| Compound | Symmetry | Case | Functional | Result |
|---|---|---|---|---|
| Ca3TeO6 | Ia-3 | - | r2SCAN, harmonic | r2SCAN first phonon gap ω_top/ω_bottom (no gap = 1) 1.03; zero-point energy (r2SCAN) 65.9 meV/atom; r2SCAN phonon entropy S_ph(298 K) 179 J/(mol K) |
| Tl2Sb2O(PO4)2 | P-1 | element: Tl | r2SCAN, harmonic | r2SCAN first phonon gap ω_top/ω_bottom (no gap = 1) 1.05; zero-point energy (r2SCAN) 72.6 meV/atom; r2SCAN phonon entropy S_ph(298 K) 399 J/(mol K); thallium phonon band centre ω_av (r2SCAN) 47 cm-1; r²SCAN average force constant of thallium 39 N/m |
| Cs5Mo4AsO16 | P-1 | - | r2SCAN, harmonic | r2SCAN first phonon gap ω_top/ω_bottom (no gap = 1) 1.06; zero-point energy (r2SCAN) 59.1 meV/atom; r2SCAN phonon entropy S_ph(298 K) 788 J/(mol K) |
| SrMnO3 | Pm-3m | - | harmonic phonons (r2SCAN, with PBEsol+U's Born charges) | r2SCAN first phonon gap ω_top/ω_bottom (no gap = 1) 1.19; zero-point energy (r2SCAN) 61.1 meV/atom; r2SCAN phonon entropy S_ph(298 K) 99.5 J/(mol K); C_v (r2SCAN, harmonic, T = 298 K) 99.5 J/(mol K); ω_tilt of the octahedra in r2SCAN (< 0 if imaginary) 63 cm-1 |